r²SCAN predicts that Ag4AuLa (space group F-43m) has an unscreened free-carrier plasma energy ħω_p of 3.04 eV, a lowest plasmon energy of 9.66 eV, a LSPR quality factor −ε′/ε″ (λ = 633 nm) of 0.47, a solar absorptivity of the opaque material of 39 %, a visible transmittance T_vis at a film thickness of 10 nm of 33 % and an average interband ε₂ between 800 and 2500 nm of 37.
r²SCAN gives Al2Cu4MgZn (space group P4/mmm) a 400–700 nm absorption cross section per volume of a sphere in water in the small-particle limit of 10 μm²/μm³ and a 700–1350 nm absorption cross section per volume of a sphere in water in the small-particle limit of 6.3 μm²/μm³.
r²SCAN+rVV10 predicts that PrBr3 (space group P63/m) (at 600 K) has a percentage ratio of third-order to harmonic forces under classical thermal sampling of 25, a four-phonon scattering as a percentage of all scattering of heat-carrying phonons of 11 and a percentage contribution of tunneling to thermal conductivity of 23.
r²SCAN gives Co3Fe2Si (space group Cmmm) a main component V_zz of the EFG tensor at Fe of -1.11 ×10²¹ V/m², a η_Q(Fe) of 0.46, a main component V_zz of the EFG tensor at Si of 1.83 ×10²¹ V/m² and a η_Q(Si) of 0.15.
r²SCAN gives diffusion of interstitial Ga in wurtzite OZn (3+ charge state) (remark: In r2SCAN a form with the displaced host atom further from the guest, or the host further rearranged, lies up to 0.3 eV below the lowest compact form) a ΔE_m for migration in the (0 0 1) plane of 1.34 eV and a 3D migration energy E_m (upper bound) of 1.56 eV.
r²SCAN gives Ca2Cu3ZnAs4 (space group P-4m2) an unsigned quadrupole coupling constant (QCC) of Zn of 2.15 MHz and a highest Zn NQR frequency of 0.645 MHz.
r²SCAN gives HLaOS (space group P2_1/m) a convex hull distance ΔE_hull of 0.0 meV/atom, an E_coh per atom of 5.30 eV per atom and a mass density of 4.22 g/cc.
HSE06+BSE gives CO3Sr (space group R3m) ((11-20)-plane biaxial strain: -1.5%) an electron–hole binding energy of the lowest direct excitonic state of 2.170 eV and a refractive index at 589 nm including excitonic effects of 1.769. As measured, unstrained CO3Sr (aragonite type, Pnma) has a refractive index of 1.62 (average over the principal directions).
r²SCAN+rVV10 predicts that Bi4Pd3PtSr2 (space group P-4m2) has an unscreened free-carrier plasma energy ħω_p of 3.94 eV, a lowest principal unscreened plasma frequency of 1.85 eV, a lowest plasmon energy of 10.93 eV, a LSPR quality factor −ε′/ε″ (λ = 633 nm) of 0.52, a solar absorptivity of the opaque material of 41 % and a visible transmittance T_vis at a film thickness of 10 nm of 45 %.
r²SCAN+rVV10 gives Pd3Te2(010) deposited on ThIr5(10-10) a separation work of 2.83 J/m², a shortest nearest-neighbor distance across the interface of 2.63 Å and a junction contact potential of 1.18 eV.
r²SCAN+rVV10 gives BeS3V(010) surface (space group C222_1) a surface ionization potential of 6.17 eV.
HSE predicts that cubic BaNbO3 (remark: doubtful) has an average DOS within approximately ±0.4 eV of the Fermi level of 0.249 states/eV per atom.
r²SCAN predicts that EuGeNaO4 (space group Pnma) has a Na root mean square displacement (1D RMSD) at 298 K of 0.110 Å, a Eu root mean square displacement (1D RMSD) at 298 K of 0.075 Å, a Ge root mean square displacement (1D RMSD) at 298 K of 0.074 Å and an O root mean square displacement (1D RMSD) at 298 K of 0.095 Å.
r²SCAN gives Cr4PdRu (space group F-43m) a bare plasma frequency ω_pl of 3.46 eV, a root-mean-square Fermi velocity of 3.14 ×10⁵ m/s and a bulk resistivity × electron mean free path of 17.1 ×10⁻¹⁶ Ω m².
r²SCAN gives CoIn2Sn (space group Cmcm) a μ_0M of 0.078 T and an electron spin polarisation at ε_F of 5 %.
r²SCAN gives Ag2BiZn (space group P4/mmm) a width of the energy range where the principal components of Re ε differ in sign of 0.00 eV and an average interband ε₂ between 800 and 2500 nm of 50.